According to r²SCAN and r²SCAN+rVV10, orthorhombic Ba$_2$YInSe$_5$ (#36) (remark: signs depend on the cell's orientation) has a r51 (electronic contribution) of 2.19 pm/V, a r13 (electronic contribution) of 2.09 pm/V, a r23 (electronic contribution) of -0.48 pm/V, a r42 (electronic contribution) of -0.47 pm/V and a r33 (electronic contribution) of -0.28 pm/V. At the evGW@r²SCAN level, trigonal LaAgSeSO$_8$ (#156) shows a calculated energy band gap of 7.07 eV. According to DFT-r2SCAN, Ti6Zn2CN (Fm-3m) has a λ at the reflectance dip of 390 nm and a reflectivity at the bottom of the spectral dip of 46 %. According to r²SCAN+U, the (121) surface of ZnPtV2O8 (Pnnm) (on: cation) (remark: with the H2O split) has an adsorption energy for H$_2$O bound to a cationic metal or metalloid centre of -2.10 eV and a ΔΔE_ads(H$_2$O − NH$_3$) at a metal/metalloid ion site of 0.76 eV. At the DFT-r2SCAN level, trigonal YbBe$_2$AsP (#156) shows a shortest Be–P distance of 2.23 angstrom, a shortest Be–As distance of 2.29 angstrom and a shortest Yb–P distance of 2.82 angstrom. According to DFT-r2SCAN, cubic Fe$_3$Al (triiron aluminide) (#223) has a D$_{calc}$ of 6.57 g/cc. Experiment gives Fe3Al (DO3, Fm-3m) a density of 6720 kg/m³ (nominal Fe3Al, alloy listed with about 2.5 wt% Cr and 1 wt% Nb). At the DFT-HSE06 level, the (11$\bar{2}$3) surface plane of rhombohedral CaZn$_3$(CO$_3$)$_4$ (#155) (terminated by O (out of 3 O), with half a layer of Zn, C, 2 O, half a layer of O, O, ZnC (out of ZnC$_2$), 3 O, half a layer of O and C beneath, from the bulk band edges) shows an E$_{vac}$ − E$_{VBM}$ of 8.01 eV. At the r²SCAN+rVV10 level, Cs2TlIrBr6 (Fm-3m) shows an E_above_hull of 14 meV atom⁻¹, an atomization energy per atom of 3.22 eV atom⁻¹, a D$_{calc}$ of 5.56 g/cc and a DFT+SOC formation energy of -1.165 eV atom⁻¹. According to DFT-HSE06, Mg$_{\mathrm{Cu}}$ in orthorhombic Cu$_2$CdGeSe$_4$ (copper cadmium germanium selenide) (#31) has a (+/0) charge transition level above the VBM of 0.94 eV and a (+/0) charge transition level below the CBM of 0.00 eV. According to r²SCAN+rVV10, orthorhombic BaCaZnP$_2$ (#36) (T = 300 K) has a phonon frequency at 50% of cumulative κ$_{lat}$ (grain size 100 nm) of 57 cm^-1 and a phonon frequency at 90% of cumulative κ$_{lat}$ (grain size 100 nm) of 181 cm^-1. At the r²SCAN with spin–orbit coupling level, holes in double perovskite Ca$_2$ScNbO$_6$ (remark: The holes are so heavy that they may hop rather than move in bands, which the calculation assumes) shows a Seebeck coefficient α for a doping density of 1e+18/cm³ at 600 K of 883 μV/K, a Seebeck coefficient α for a doping density of 1e+19/cm³ at 600 K of 685 μV/K, a Seebeck coefficient α for a doping density of 1e+20/cm³ at 600 K of 486 μV/K and a Seebeck coefficient α for a doping density of 1e+21/cm³ at 600 K of 291 μV/K. At the DFT-r2SCAN level, La2Ag4GaAl3 (P-4m2) shows a La 5d contribution to N(E$_F$) in states per eV per La atom of 1.25, a La 4f contribution to N(E$_F$) in states per eV per La atom of 0.092, an Ag 4d contribution to N(E$_F$) in states per eV per Ag atom of 0.093, a Ga 4s contribution to N(E$_F$) in states per eV per Ga atom of 0.042, a Ga 4p contribution to N(E$_F$) in states per eV per Ga atom of 0.43 and an Al 3p contribution to N(E$_F$) in states per eV per Al atom of 0.69. At the DFT-r2SCAN level, the (010) surface plane of orthorhombic Ti$_4$NiC$_2$ (#63) (terminated by half a layer of Ti, with Ti beneath) shows a surface energy of 2.87 J/m2. According to r²SCAN shifted to the HSE06 gap with spin–orbit coupling, NaBaIrF6 (P312) has a static refractive index n(0) of 1.51, an electronic contribution to the dielectric constant of 2.27, a RI at 589 nm of 1.52, a Δn (long-wavelength limit) of 0.005, a birefringence at a wavelength of 589 nm of 0.005 and an Abbe number of 70. According to r²SCAN+rVV10, trigonal ordered Cd$_{0.25}$Mg$_{0.75}$S$_{0.625}$Te$_{0.375}$ (#156) ((0001)-plane biaxial strain: +1%) has a harmonic average of the effective mass of holes over crystal directions of 0.382 mₑ. According to DFT-r2SCAN, the Fe–Ga exchange defect in orthorhombic Fe$_{13}$Ga$_3$ (#38) (charge: 0) has an energy cost of swapping two nearby atoms of 0.05 eV. At the DFT-r2SCAN level, monoclinic SrCaYRuO$_6$ (#7) (T = 600 K) shows a phonon frequency at 50% of cumulative κ$_{lat}$ (grain size 100 nm) of 63 cm^-1 and a phonon frequency at 90% of cumulative κ$_{lat}$ (grain size 100 nm) of 210 cm^-1. According to DFT-r2SCAN, triclinic IrP$_3$O$_9$ (#2) (T = 300 K) has a Λ$_{median}$ of heat-carrying phonons of 51 nm, a thermal-conductivity-weighted median phonon group velocity of 2.7 km s⁻¹ and a median heat-carrier lifetime of 16 ps. At the DFT-r2SCAN level, tetragonal CrFeRh$_6$ (#123) shows a μ$_{0M}$ of 0.24 T and a spin polarization at the Fermi level of -32 %. At the DFT-r2SCAN level, cubic Zr$_2$MnRu (#225) shows a density of states at the Fermi energy of 0.94 per eV per atom. According to HISS, triclinic V$_4$O$_2$H$_7$F (#1) has a calculated energy band gap of 3.23 eV. At the PET-MAD-S 1.6 (machine-learned potential) level, LiRh2Si (Immm) shows a cell volume per atom of 11.8 Å^3/atom. At the r²SCAN+rVV10 with HSE06 band edges level, a vertical BiOCl/In2Se3-down heterostructure of monolayers shows a conduction band offset (BiOCl relative to In$_2$Se$_3$-down) of -0.686 eV. According to r²SCAN+rVV10, orthorhombic CaLa$_2$Se$_4$ (#63) has a cell volume per atom of 30.1 Å^3/atom.